Computed values

| Formula | Space group | Case | Functional | Total (electronic + ionic) dielectric constant passed to AMSET | Effective phonon energy for polar optical scattering [meV] |
|---|---|---|---|---|---|
| In₂Al₂GeTe₄ | #5 | temperature: 600, bands: hse06, carriers: electrons, doping: 19 | phonons at Γ and the response to a field (r2SCAN+rVV10) | 11.8 | 22 |
| GaAlSnTe | Cc | - | phonons at Γ and the response to a field (r2SCAN+rVV10) | 15.5 | 22 |
| nadorite (PbSbO₂Cl) | - | - | phonons at Γ and the response to a field (r2SCAN+rVV10) | 24.4 | 36 |
| Ba₂InO₃I | #129 | - | phonons at Γ and the response to a field (r2SCAN) | 17.9 | 32 |
| Mg₂CdZn₂Se₅ | #5 | temperature: 900, bands: hse06, carriers: electrons, doping: 19 | phonons at Γ and the response to a field (r2SCAN) | 8.4 | 31 |
| K₂Sb₄S₇ | #15 | - | phonons at Γ and the response to a field (r2SCAN+rVV10) | 16.6 | 25 |